According to DFT (r2SCAN), tetragonal SrMnNiP₂ [No. 119] has an energy above hull of 38 meV/atom, a cohesive energy of 4.19 eV/atom, a states at Fermi level of 0.35 per eV per atom, an unenhanced Sommerfeld coefficient of 4.10 mJ/(mol K²) and a density of 4.88 g/cm³.

At the PBEsol+DMFT level, Cr6N [P-31m] shows an electronic heat capacity coefficient γ of 24.822 mJ/(mol K²).

According to DFT (r2SCAN), triclinic Hf₃MoMn₈ [No. 1] has an energy above hull of 67 meV/atom, a cohesive energy of 4.29 eV/atom, a states at Fermi level of 0.74 per eV per atom, an unenhanced Sommerfeld coefficient of 21.0 mJ/(mol K²), a density of 9.73 g/cm³ and a formation energy with spin-orbit coupling of -0.080 eV/atom.

At the PBEsol+DMFT level, hexagonal Sr₃MnN₃ [No. 176] shows an electronic heat capacity coefficient γ of 42.847 mJ/(mol K²).

According to PBEsol+DMFT, tetragonal TiNiCo₂ [No. 123] has an electronic heat capacity coefficient γ of 19.140 mJ/(mol K²).

At the DFT (r2SCAN) level, La6Ir4Ag [Cmcm] shows an energy above hull of 45 meV/atom, a cohesive energy of 5.66 eV/atom, a states at Fermi level of 0.54 per eV per atom, an unenhanced Sommerfeld coefficient of 14.0 mJ/(mol K²), a density of 9.08 g/cm³ and a formation energy with spin-orbit coupling of -0.618 eV/atom.

According to r2SCAN+rVV10, monoclinic AuSn₆Se₃S₂ [No. 12] has an energy above hull of 79 meV/atom, a cohesive energy of 3.60 eV/atom, a states at Fermi level of 0.29 per eV per atom, an unenhanced Sommerfeld coefficient of 8.0 mJ/(mol K²), a density of 6.79 g/cm³ and a formation energy with spin-orbit coupling of -0.350 eV/atom.

According to DFT (r2SCAN), tetragonal YMg₄Pd₁₅ [No. 123] has an energy above hull of 15 meV/atom, a cohesive energy of 4.16 eV/atom, a states at Fermi level of 0.86 per eV per atom, an unenhanced Sommerfeld coefficient of 40.4 mJ/(mol K²) and a density of 9.48 g/cm³.

At the PBEsol+DMFT level, orthorhombic W₂V₂CN₃ [No. 65] shows an electronic heat capacity coefficient γ of 21.032 mJ/(mol K²).

According to DFT (r2SCAN), SrCuMnSe3 [P21/m] has an energy above hull of 64 meV/atom, a cohesive energy of 3.86 eV/atom, a states at Fermi level of 0.47 per eV per atom, an unenhanced Sommerfeld coefficient of 6.60 mJ/(mol K²) and a density of 5.40 g/cm³.

At the DFT (r2SCAN) level, EuMnOTe2 [C2/m] shows an energy above hull of 11 meV/atom, a cohesive energy of 4.15 eV/atom, a states at Fermi level of 0.87 per eV per atom, an unenhanced Sommerfeld coefficient of 10.30 mJ/(mol K²), a density of 7.07 g/cm³ and a formation energy with spin-orbit coupling of -1.602 eV/atom.

According to DFT (r2SCAN), tetragonal Y₂Rh₅InGe₂ [No. 127] has an energy above hull of 6 meV/atom, a cohesive energy of 5.42 eV/atom, a states at Fermi level of 0.24 per eV per atom, an unenhanced Sommerfeld coefficient of 5.6 mJ/(mol K²) and a density of 9.21 g/cm³.

At the DFT (r2SCAN) level, hexagonal BaGa₄O₇ [No. 176] shows a vibrational entropy (50 K) of 14 J/(mol K), a vibrational entropy (100 K) of 58 J/(mol K), a vibrational entropy (200 K) of 152 J/(mol K), a vibrational entropy (298 K) of 234 J/(mol K), a vibrational entropy (600 K) of 414 J/(mol K) and a vibrational entropy (1000 K) of 559 J/(mol K).

According to DFT (r2SCAN), tetragonal MgMn₂Ga₂ [No. 127] has an energy above hull of 35 meV/atom, a cohesive energy of 2.94 eV/atom, a states at Fermi level of 0.22 per eV per atom, an unenhanced Sommerfeld coefficient of 2.55 mJ/(mol K²) and a density of 5.77 g/cm³.

At the r2SCAN+U level, FeSc2VO6 [P1] shows a vibrational entropy (50 K) of 6 J/(mol K), a vibrational entropy (100 K) of 32 J/(mol K), a vibrational entropy (200 K) of 105 J/(mol K), a vibrational entropy (298 K) of 173 J/(mol K), a vibrational entropy (600 K) of 323 J/(mol K) and a vibrational entropy (1000 K) of 445 J/(mol K).

According to r2SCAN+rVV10, Se2S [C2] has an isochoric heat capacity (50 K) of 29.1 J/(mol K), an isochoric heat capacity (100 K) of 48.6 J/(mol K), an isochoric heat capacity (200 K) of 64.8 J/(mol K), an isochoric heat capacity (298 K) of 69.9 J/(mol K), an isochoric heat capacity (600 K) of 73.5 J/(mol K) and an isochoric heat capacity (1000 K) of 74.4 J/(mol K).